Calculated properties

1. orthorhombic Ni2BaGe2 [Pnma], dilute Co dopant: DFT-r2SCAN (remark: it replaces Ni; with a chemical potential of -0.37 eV for the replaced atom) heat of solution from its element 0.23 eV